DFT results

According to PBEsol+SOC, V3HfCN3 in #123 has a net magnetic moment of 0.00 μB/formula unit.
According to r²SCAN+rVV10, CuMg2GaSe4 in #82 has a net magnetic moment of 0.00 μB/formula unit.
According to r2SCAN, RbCaBi in #62 has a net magnetic moment of 0.00 μB/formula unit.
According to PBE, LaFeAl2O6 in #155 (remark: not the ground state) has a net magnetic moment of 5.0 μB/formula unit.
According to r²SCAN+rVV10, MgAl2Te2S2 in #5 has a net magnetic moment of 0.00 μB/formula unit.
At the r²SCAN+rVV10 level, TlAuSe in Cmcm shows a net magnetic moment of 0.00 μB/formula unit.
At the r2SCAN level, Mn3Pd in P-4m2 shows a net magnetic moment of 0.00 μB/formula unit.
According to r²SCAN+D4, La2MoO6 in #121 has a net magnetic moment of 0.00 μB/formula unit.
According to DD-RSH-CAM, Cs2RbCrF6 in Fm-3m has a net magnetic moment of 3.0 μB/formula unit.
According to r²SCAN+U, manganese chromate in #65 (remark: the magnetic order is undecided) has a net magnetic moment of 5.00 μB/formula unit.
At the r2SCAN level, FeRuSb4 in #10 shows a net magnetic moment of 0.00 μB/formula unit.
At the r2SCAN level, LiFeP in P4/nmm shows a net magnetic moment of 0.00 μB/formula unit.
According to r²SCAN+rVV10, Zr6FeCo5 in Cmmm has a net magnetic moment of 5.23 μB/formula unit.
According to r²SCAN+U, FeAsF6 in R3 has a net magnetic moment of 0.00 μB/formula unit.
At the PBEsol+SOC level, Rb2VBr2I4 in #139 (remark: another spin order may be lower) shows a net magnetic moment of 1.04 μB/formula unit.
According to r²SCAN+rVV10, Au2ThBr4Cl2 in P42/mnm has a net magnetic moment of 0.00 μB/formula unit.